[r²SCAN with HSE06 band edges] Ba2 O9 P2 Te1 [#2], tellurium on the barium site (Te_{Ba}), site 2i at 0.37 0.81 0.42: no. of unpaired e⁻ (charge +2) = 0.00, no. of unpaired e⁻ (charge +1) = 1, no. of unpaired e⁻ (charge 0) = 0.00, no. of unpaired e⁻ (charge -1) = 1, no. of unpaired e⁻ (charge -2) = 0.00
[r²SCAN with HSE06 band edges] Ga3Al2P3S3 [Pmm2], Ga on Al's site: no. of unpaired e⁻ (charge +1) = 1, no. of unpaired e⁻ (charge 0) = 0.00